crystal; symmetry; method; interband ε2 (0.5 eV); interband ε2 (0.75 eV); interband ε2 (1 eV); interband ε2 (1.25 eV); interband ε2 (1.5 eV); interband ε2 (2 eV)
rhombohedral NbBS; R-3m; r²SCAN+rVV10; 28; 29; 18; 9.5; 8.0; 10